Calculated properties

According to r2SCAN+rVV10, monoclinic MoSbP [C2/m, No. 12] has a formation energy per atom of -0.05 eV per atom.